Crystal; Symmetry; Functional; Result
U2Ac5S12; No. 12; r2SCAN+rVV10; volume of the conventional unit cell (38 atoms) 1126 Å³
AuIr2Hf2; No. 127; DFT-PBE; "volume of the conventional unit cell 183.8 Å³; number of atoms in the cell 10"